Ga₃AgAs₂S₂ [P4̄m2, No. 115] by PET-MAD-S 1.6 (machine-learned potential) → volume 22.3 Å³/atom
crystalline HfC/a-ZrO₂ gate stack, with 2 interfacial O atoms per nm² by r2SCAN meta-GGA (remark: a learned potential made the glass; this method failed its lab check) → effective work function 5.118 eV
Na₂Ge₂Se₅ [Pna2₁, No. 33] by HSE06 hybrid DFT → calculated least direct gap 2.43 eV, calculated band gap with spin-orbit coupling 2.41 eV
Ru₂TaSc [P4/mmm, No. 123] by r2SCAN meta-GGA → nearest neighbours (Ta–Ru) 2.71 Å, nearest neighbours (Sc–Ru) 2.80 Å
Pd₃CoFe₂ [P2/m, No. 10] by PET-OMat-S (machine-learned potential) → bulk modulus 145 GPa
amorphous Ge44As24Se32 by r2SCAN+rVV10 (remark: a learned potential made the glass) → harmonic heat capacity (100 K) 0.222 J/(g K), harmonic heat capacity (150 K) 0.270 J/(g K), harmonic heat capacity (200 K) 0.294 J/(g K), harmonic heat capacity (250 K) 0.306 J/(g K), harmonic heat capacity (300 K) 0.314 J/(g K), harmonic heat capacity (400 K) 0.321 J/(g K)
Hg₆S₃Se₂Te [P31m, No. 157], keeping the Cd₆S₃Se₂Te lattice by r2SCAN meta-GGA → calculated band gap 0.00 eV
angelellite (Fe₄O₁₁As₂), (102̄) surface plane, top layer O, then O and O by r2SCAN+U → outer atoms move out from slab middle (O) -0.23 Å